celecoxib form III (C₁₇H₁₄F₃N₃O₂S); r2SCAN+rVV10; mean atoms-in-molecules (AIM) charge on C 0.17 e; mean atoms-in-molecules (AIM) charge on H 0.13 e; mean atoms-in-molecules (AIM) charge on O -1.40 e; mean atoms-in-molecules (AIM) charge on N -1.02 e; mean atoms-in-molecules (AIM) charge on S 3.24 e; mean atoms-in-molecules (AIM) charge on F -0.68 e